{"formula": "Ca3Co2Si4O14", "sg": "Cm", "xc": "r2SCAN+U", "barrier height for polarisation switching, upper bound [meV atom⁻¹]": 190}